Simulation summary

Within r2SCAN meta-GGA, SrMg2Ag2In [P-3m1] is found to have a volume of the unit cell of 145.0 Å³, a number of formula units Z of 1 and a volume per atom of 24.17 Å³. Within r2SCAN+U, NaCrC2O6 [R-3, rhombohedral] is found to have a cell volume V (hexagonal axes, 30 atoms) of 304.5 Å³. rock salt potassium hydride was studied in DFT (PBEsol), where its unit cell volume equals 173.0 Å³, its number of formula units Z equals 4 and its volume per atom equals 21.63 Å³. TaNbAsSb [Imm2] was studied in DFT (PBEsol), where its conventional cell volume equals 151.4 Å³ and its number of formula units Z equals 2. Within r2SCAN meta-GGA, ZnNi4LiGe2 [P4/mmm, tetragonal] is found to have a conventional cell volume of 91.92 Å³ and a number of formula units Z of 1. Within r2SCAN meta-GGA, Zn7Ni5Y [Imm2, orthorhombic] is found to have a unit cell volume of 349.2 Å³, a number of formula units Z of 2 and a volume per atom of 13.43 Å³. Bi2PbS4 [Pnma, orthorhombic] was studied in r2SCAN+rVV10, where its unit cell volume equals 700.3 Å³, its number of atoms in the cell equals 28 and its volume per atom equals 25.01 Å³. Within r2SCAN+D4, GeBrF [P21/c] is found to have a volume of the conventional unit cell of 286.6 Å³ and a number of atoms in the cell of 12.